We ran r²SCAN on Ac2NpPuN6 in P21/c and found that its Ac-site Vzz is -19.8 ×10²¹ V/m² and its Ac quadrupolar asymmetry parameter ηQ is 0.40.